Computed values

Calculations on Cr4Ni3SiV8 [#65] with r²SCAN yield a rigidity modulus of 114 GPa and a Young's modulus of 283 GPa.

Calculations on Ba2YInTe5 [Cmc21] with r²SCAN+rVV10 yield a rigidity modulus of 18.2 GPa, a Young's modulus of 46.1 GPa, a Poisson's ratio ν of 0.27, a density of 5.68 g/cm3, a bulk modulus under hydrostatic loading of 32.2 GPa and an elastic anisotropy (universal index) of 0.56.

Calculations on AgS7SiY3 [#173] with r²SCAN yield a rigidity modulus of 35.3 GPa, a Young's modulus of 91.2 GPa, a Poisson's ratio ν of 0.29, a density of 4.20 g/cm3, a bulk modulus under hydrostatic loading of 72.5 GPa and an elastic anisotropy (universal index) of 0.11.

Calculations on CN4Sr4 [#62] with r²SCAN+rVV10 yield a rigidity modulus of 22 GPa and a Young's modulus of 58 GPa.

Calculations on NbPSr [#129] with r²SCAN+rVV10 yield a rigidity modulus of 22.8 GPa, a Young's modulus of 58.9 GPa, a Poisson's ratio ν of 0.29, a density of 4.50 g/cm3, a bulk modulus under hydrostatic loading of 39.2 GPa and an elastic anisotropy (universal index) of 4.0.

With r²SCAN+U, we obtain for BaO6W2 [#12] a rigidity modulus of 32.3 GPa, a Young's modulus of 86.6 GPa, a Poisson's ratio ν of 0.34, a density of 7.08 g/cm3, a bulk modulus under hydrostatic loading of 82.7 GPa and an elastic anisotropy (universal index) of 1.9.

Calculations on ordered Na1.5Li0.5ZnSiS4 [#81] with r²SCAN yield a rigidity modulus of 14 GPa and a Young's modulus of 37 GPa.

With r²SCAN+U, we obtain for BFe3O5 [#55] a rigidity modulus of 62.5 GPa, a Young's modulus of 167 GPa, a Poisson's ratio ν of 0.34, a density of 4.76 g/cm3, a bulk modulus under hydrostatic loading of 170 GPa and an elastic anisotropy (universal index) of 0.95. In the lab, BFe3O5 (Pbam) shows a density of 4.7 g/cm³ (paigeite).

With r²SCAN+rVV10, we obtain for Bi5La8Si [#82] a rigidity modulus of 27.9 GPa, a Young's modulus of 70.5 GPa, a Poisson's ratio ν of 0.26, a density of 7.79 g/cm3, a bulk modulus under hydrostatic loading of 49.2 GPa and an elastic anisotropy (universal index) of 0.34.

With r²SCAN+rVV10, we obtain for HfScTe4 [#10] a rigidity modulus of 15.3 GPa, a Young's modulus of 39.1 GPa, a Poisson's ratio ν of 0.28, a density of 6.68 g/cm3, a bulk modulus under hydrostatic loading of 29.1 GPa and an elastic anisotropy (universal index) of 1.3.

With r²SCAN+rVV10, we obtain for AsIn6P5 [#157] a rigidity modulus of 32 GPa and a Young's modulus of 84 GPa.

Calculations on Bi2S2Te [#166] with r²SCAN yield a rigidity modulus of 14 GPa and a Young's modulus of 35 GPa.

Calculations on HfO4Sn [#65] with r²SCAN+U yield a rigidity modulus of 104 GPa and a Young's modulus of 268 GPa.

Calculations on RbClO4 [Pnma] with r²SCAN yield a rigidity modulus of 7.0 GPa, a Young's modulus of 18.6 GPa, a Poisson's ratio ν of 0.33, a density of 3.07 g/cm3, a bulk modulus under hydrostatic loading of 18.5 GPa and an elastic anisotropy (universal index) of 1.7. Experiment gives it a density of 3.014 g/cm³ (orthorhombic, single crystal) and a bulk modulus of 17.1 GPa.

With r²SCAN+rVV10, we obtain for C30H32N2O2S2Si2 [P-1] a rigidity modulus of 3.7 GPa, a Young's modulus of 9.9 GPa, a Poisson's ratio ν of 0.35, a density of 1.31 g/cm3, a bulk modulus under hydrostatic loading of 10.6 GPa and an elastic anisotropy (universal index) of 6.8.

With r²SCAN, we obtain for AsF6KRb2 [#225] a rigidity modulus of 13 GPa and a Young's modulus of 36 GPa.